{"compound": "Ag2MnGeSe4", "space_group": "Pmn21", "method": "r2SCAN+rVV10 and PBEsol+U", "k²_max (thickness-shear mode) [%]": 2.0, "maximum clamped-film piezoelectric constant e31,f [C m⁻²]": 0.28, "maximum energy harvesting figure of merit [GPa]": 0.79}
{"compound": "Mg2SnSiP4", "space_group": "I-4", "method": "r²SCAN", "k²_max (thickness-shear mode) [%]": 0.7, "maximum clamped-film piezoelectric constant e31,f [C m⁻²]": 0.19, "maximum energy harvesting figure of merit [GPa]": 0.4}
{"compound": "CaCl2·6H2O", "space_group": "P321", "method": "r2SCAN+rVV10 and r2SCAN", "k²_max (thickness-shear mode) [%]": 0.2, "maximum clamped-film piezoelectric constant e31,f [C m⁻²]": 0.06, "maximum energy harvesting figure of merit [GPa]": 0.06}
{"compound": "AgZn3(CO3)4", "space_group": "C2", "method": "r2SCAN and HSE06", "k²_max (thickness-shear mode) [%]": 1.1, "maximum clamped-film piezoelectric constant e31,f [C m⁻²]": 0.35, "maximum energy harvesting figure of merit [GPa]": 1.4}